Simulation summary

Sb2AsS2 (space group C2/m) by r2SCAN+rVV10 -> conventional cell volume (20 atoms) 490.8 Å³